Crystal & Space group & Method & Result \\
\hline
K2AcYSe4 & P2/m & MACE-MPA-0 (machine-learned potential) & unit cell volume 260.6 Å³; number of formula units Z 1 \\
ZrSe2 & Fd-3m & GFN1-xTB (tight binding) & unit cell volume 1266 Å³; number of atoms in the cell 48 \\
Sc2MnNi20C6 & Fm-3m & PBE & unit cell volume 1148 Å³; number of formula units Z 4; volume per atom 9.900 Å³ \\
Ta2Si & I4/mmm & PBEsol & unit cell volume (Z = 2) 97.04 Å³ \\
Pd3PtGa2Al3 & R3m & r2SCAN & unit cell volume (hexagonal axes) 413.1 Å³; number of formula units Z 3 \\
Sr2PI & R-3m & PET-OMat-S+D3(BJ) (machine-learned potential) & unit cell volume (hexagonal axes, Z = 3) 402.3 Å³ \\
InAl3O6 & R-3 & r2SCAN & unit cell volume (hexagonal axes) 301.5 Å³; number of atoms in the cell 30 \\
WCl6 & R-3 & PET-OMat-S+D3(BJ) (machine-learned potential) & unit cell volume (hexagonal axes) 543.6 Å³; number of formula units Z 3; volume per atom 25.89 Å³ \\